DFT results

At the DFT-r2SCAN level, V₂IrC [No. 166] shows a ρλ along the worst axis of 18.6 ×10⁻¹⁶ Ω m².